Calculated properties

| Formula | Symmetry | System | Theory | Remark | ω_max(Γ) [cm-1] |
|---|---|---|---|---|---|
| Na2S3 | Fdd2 | - | r²SCAN | without LO-TO splitting | 471 |
| SnCdAsP | Cc | - | r²SCAN+rVV10 | without LO-TO splitting | 335 |
| Sn2TiO6 | P-31m | - | rigid-ion Morse (force field) | without LO-TO splitting | 796 |
| alpha-AlF3 | R-3c | - | r²SCAN | without LO-TO splitting | 700 |
| HgNa3F6 | R3 | - | SevenNet-l3i5 (machine-learned potential) | without LO-TO splitting | 433 |
| Ga4In3P6As | R3m | +3% biaxial strain in (0001), no Poisson relaxation | MACE-MPA-0+D3(BJ) (machine-learned potential) | without LO-TO splitting | 345 |
| Ta2Zn4O9 | P-3c1 | - | r²SCAN | without LO-TO splitting | 815 |
| SnGaZn2 | Pmma | - | MACE-MPA-0 (machine-learned potential) | without LO-TO splitting | 141 |